Computed values

Sr4SbBiO (I4mm) by DFT-PBEsol → electron effective mass 0.19 m_e